## Na4SrAs2 [R-3m, No. 166]
MN15-L results
hole mass (harmonic mean over directions): 0.617 m_e

## MgTiRhIn [F-43m]
LDA (VWN) results
hole mass (harmonic mean over directions): 0.938 m_e

## SiWO5 [C2/c, No. 15]
r²SCAN+D3(BJ) results
hole mass (harmonic mean over directions): 3.615 m_e

## C6H6S6 [P21/c, No. 14], at 4.5 GPa
rVV10 results
remark: doubtful
hole mass (harmonic mean over directions): 2.032 m_e

## InSiO3 [P-31m, No. 162], -3% uniaxial strain along [1-100], other dimensions held
LDA results
hole mass (harmonic mean over directions): 0.985 m_e

## Ba3CaTe2Se2 [Imm2]
r²SCAN results
hole mass (harmonic mean over directions): 0.482 m_e
energy relative to the Cmmm order: -26.06 meV/atom

## In4SnS4 [Pa-3, No. 205]
r²SCAN results
hole mass (harmonic mean over directions): 0.542 m_e

## CsSrAs [P4/nmm, No. 129]
r²SCAN results
hole mass (harmonic mean over directions): 1.027 m_e

## CdBi2PbO6 [R3]
r²SCAN+rVV10 results
hole mass (harmonic mean over directions): 2.745 m_e

## C16H16N2S4 [P-1, No. 2], at 4 GPa
optB88-vdW results
remark: doubtful
hole mass (harmonic mean over directions): 5.045 m_e

## YAgSe2 [P3m1, No. 156]
r²SCAN results
hole mass (harmonic mean over directions): 0.497 m_e
highest zone-centre vibration of the computed cell: 209.9 cm⁻¹

## RbLiGa2S4 [I-4, No. 82]
r²SCAN results
remark: doubtful
hole mass (harmonic mean over directions): 1.091 m_e